crystal, space group, case, theory, result
Pt2Pd2Fe3Co3, Pmm2, "(1,1) superlattice", HSE12, density of states within about 0.4 eV of the Fermi level 0.289 states/eV per atom; spin polarisation near the Fermi level -31.87 %; largest spin moment on one atom 3.539 μB
α-NiS, P63/mmc, -, PBE, elastic constant C33 212 GPa; elastic constant C44 6.5 GPa; elastic constant C66 18.5 GPa